At the r²SCAN level, AgC2N5 (P21/c) shows an average volume of silver atoms by Bader partitioning of 20.8 Å^3, an average volume of carbon atoms by Bader partitioning of 8.0 Å^3 and an average volume of nitrogen atoms by Bader partitioning of 13.3 Å^3. At the r2SCAN shifted to the HSE06 gap level, NaPt2Se3 (P63mc) shows a computed energy difference ΔE (absorption onset minus band gap) of 0.12 eV, a direct absorption edge (α = 10 μm⁻¹) of 1.94 eV, an absorption coefficient at 589 nm from direct transitions of 30 per μm and a limiting efficiency of a 0.5-micrometre-thick solar cell based on the direct absorption spectrum of 25.8 %. At the r²SCAN level, a neutral germanium vacancy (site 2 of 3) in ordered Sn0.5Ge0.5 (P-1) (Ge-rich limit, 24-atom supercell) shows a defect formation enthalpy ΔHf of 1.7 eV. According to r2SCAN + spin-orbit coupling, holes in AgAlTeS (I212121) has a maximum power factor divided by relaxation time at room temperature of 17 ×10¹⁰ W/(m K² s), a maximum power factor divided by relaxation time at 600 K of 34 ×10¹⁰ W/(m K² s) and a maximum power factor divided by relaxation time at 900 K of 43 ×10¹⁰ W/(m K² s). At the HSE06 level, Pb2Te3 (C2/c) shows a computed band-gap energy of 0.8 eV. At the r2SCAN+U level, Rb3NiO3 (C2/m) shows an electron effective mass along the b axis of 21 m₀ and an electron effective mass along a of 37 m₀. According to r2SCAN+U, BaMnIrO6 (P312) has a one-dimensional rms displacement of Ba atoms at 298 K of 0.096 Å, a one-dimensional rms displacement of Mn atoms at 298 K of 0.073 Å, a one-dimensional rms displacement of Ir atoms at 298 K of 0.069 Å and a one-dimensional rms displacement of O atoms at 298 K of 0.095 Å. At the r²SCAN level, SrMg5Pd2 (Immm) shows a modulus of rigidity of 20.6 GPa, an E-modulus of 53.7 GPa, a Poisson's ratio ν of 0.30, a D_calc of 3.82 g/cm3, a hydrostatic bulk modulus of 45.2 GPa and a universal anisotropy factor AU of 0.51.